Calculated properties

crystal & symmetry & method & result \\
\hline
ZnCa2AsN & P21/m & r2SCAN shifted to the HSE06 gap & computed onset above band gap 0.41 eV; onset of direct absorption at 10 per μm 2.78 eV; direct absorption at 589 nm 1.6 per μm; efficiency of an ideal solar cell 0.5 μm thick by direct absorption 19.0 % \\
Sn2Ga3NiY3 & P-62m & r²SCAN & states at the Fermi level 0.53 per eV per atom \\